When Ca4Ti3O10 (space group Pbca) is calculated with r2SCAN, the % change in a per 1% change in cell volume is 0.33, the percent change in lattice parameter b per 1% change in volume is 0.40 and the percent expansion of the c axis for 1% volume expansion is 0.27.

We ran r2SCAN on TbCo2B2 (space group I4/mmm) and found that its % change in a per 1% change in cell volume is 0.23 and its percent expansion of the c axis for 1% volume expansion is 0.53.

When hexagonal Fe2Mn3Si3 (space group P63/mcm, No. 193) is calculated with r2SCAN, the % change in a per 1% change in cell volume is 0.33 and the percent expansion of the c axis for 1% volume expansion is 0.34.

When SrIrIn2 (space group Cmcm) is calculated with r2SCAN, the % change in a per 1% change in cell volume is 0.17, the percent change in lattice parameter b per 1% change in volume is 0.62 and the percent expansion of the c axis for 1% volume expansion is 0.21.

When Ga2Ge2O7 (space group C2/m) is calculated with r2SCAN, the % change in a per 1% change in cell volume is 0.13, the percent change in lattice parameter b per 1% change in volume is 0.51 and the percent expansion of the c axis for 1% volume expansion is 0.34.

We ran r²SCAN+rVV10 on trigonal SnP2O6F2 (space group P-3, No. 147) and found that its % change in a per 1% change in cell volume is 0.18 and its percent expansion of the c axis for 1% volume expansion is 0.63.

When rhombohedral Rb6OBr4 (space group R-3c, No. 167) is calculated with r²SCAN+rVV10, the % change in a per 1% change in cell volume is 0.39 and the percent expansion of the c axis for 1% volume expansion is 0.21.

We ran r2SCAN on ε-Bi2O3 and found that its % change in a per 1% change in cell volume is 0.78, its percent change in lattice parameter b per 1% change in volume is 0.06 and its percent expansion of the c axis for 1% volume expansion is 0.16.

When orthorhombic Pt3Cs2Se4 (space group Fmmm, No. 69) is calculated with r²SCAN+rVV10, the % change in a per 1% change in cell volume is 0.18, the percent change in lattice parameter b per 1% change in volume is 0.08 and the percent expansion of the c axis for 1% volume expansion is 0.74.

We ran r2SCAN on hexagonal Fe2P (space group P-62m, No. 189) and found that its % change in a per 1% change in cell volume is 0.31 and its percent expansion of the c axis for 1% volume expansion is 0.38.

We ran r2SCAN on orthorhombic SnAgYS4 (space group Imma, No. 74) and found that its % change in a per 1% change in cell volume is 0.33, its percent change in lattice parameter b per 1% change in volume is 0.33 and its percent expansion of the c axis for 1% volume expansion is 0.34.